O$_{7}$P$_{2}$V in P2$_{1}$ was studied in r2SCAN+U, where its volume of the conventional unit cell (Z = 2) equals 251.6 Å³ and its volume per atom equals 12.58 Å³.
Cu2CdO4 in I41/amd was studied in r2SCAN+U, where its volume of the conventional unit cell equals 341.6 Å³ and its number of atoms in the cell equals 28.
Within HSEsol, As$_{2}$Ga$_{6}$P$_{3}$Sb in Pmm2 is found to have a volume of the conventional unit cell of 263.2 Å³ and a number of atoms in the cell of 12.
CoMnNi$_{6}$ in Pmm2 was studied in DFT-PBEsol, where its volume of the conventional unit cell (8 atoms) equals 84.84 Å³.
CdBiP in C2 was studied in DFT-PBEsol, where its volume of the conventional unit cell (12 atoms) equals 322.2 Å³.
Within PBE+D3, CaZn2P2 in P-3m1 is found to have a volume of the conventional unit cell of 92.25 Å³ and a number of atoms in the cell of 5.
Within rVV10, Si$_{4}$Ta$_{3}$Te$_{4}$Zr in I4mm is found to have a volume of the conventional unit cell of 531.0 Å³ and a number of atoms in the cell of 24.
B2 InRh was studied in CHGNet 0.3.0 (machine-learned potential), where its volume of the conventional unit cell (2 atoms) equals 34.20 Å³.
RbO4Cl in F-43m was studied in PBE+D3(BJ), where its volume of the conventional unit cell (24 atoms) equals 452.1 Å³.
Within rMS-RPBEl, LuO$_{2}$ScYb$_{6}$ in Fm-3m is found to have a volume of the conventional unit cell of 960.8 Å³ and a number of atoms in the cell of 40.
Within LAK, alpha-BiB3O6 in C2 is found to have a volume of the conventional unit cell of 228.4 Å³ and a number of formula units Z of 2.
C$_{3}$GaGe$_{2}$NSi in Pm was studied in DFT (r2SCAN), where its volume of the conventional unit cell (Z = 1) equals 90.97 Å³.
Within hybrid DFT (HSE06), AlCuPd$_{2}$ in P4/mmm is found to have a volume of the conventional unit cell (Z = 1) of 54.79 Å³.
Within hybrid DFT (HSE06), GdNSc$_{2}$Zn in P4/mmm is found to have a volume of the conventional unit cell (Z = 1) of 94.46 Å³ and a volume per atom of 18.89 Å³.
Within hybrid DFT (HSE06), Br$_{2}$I$_{4}$In$_{2}$Zr in C2/m is found to have a volume of the conventional unit cell (18 atoms) of 729.2 Å³ and a volume per atom of 40.51 Å³.
Within DFT (r2SCAN), Al$_{2}$InN$_{6}$Sc$_{2}$Y in Cm is found to have a volume of the conventional unit cell (24 atoms) of 267.3 Å³.
Within MACE-MPA-0 (machine-learned potential), CoPdNi2 in R3m is found to have a volume of the conventional unit cell (hexagonal axes) of 147.0 Å³, a number of formula units Z of 3 and a volume per atom of 12.25 Å³.
Ba$_{2}$CoSe$_{6}$Ta in C2/m was studied in r2SCAN+rVV10, where its volume of the conventional unit cell equals 502.4 Å³ and its number of atoms in the cell equals 20.
ordered In$_{0.5}$Ga$_{0.5}$Te in P-6m2 was studied in PBE+D3, where its volume of the conventional unit cell (8 atoms) equals 269.2 Å³.
Al$_{3}$AuIn$_{2}$Se$_{8}$ in P-4 was studied in hybrid DFT (HSE06), where its volume of the conventional unit cell equals 370.0 Å³, its number of formula units Z equals 1 and its volume per atom equals 26.43 Å³.
rock-salt AsNp was studied in hybrid DFT (HSE06), where its volume of the conventional unit cell (8 atoms) equals 198.1 Å³.
Within DFT-PBE, Nb2S5 in C2/m is found to have a volume of the conventional unit cell (Z = 2) of 433.6 Å³.
Al$_{2}$Bi$_{2}$O$_{3}$Sr$_{3}$ in R32 was studied in DFT (r2SCAN), where its volume of the conventional unit cell (hexagonal axes, Z = 3) equals 736.5 Å³.
WMoCrC3 in P-6 was studied in PET-OMat-S (machine-learned potential), where its volume of the conventional unit cell (Z = 1) equals 58.60 Å³.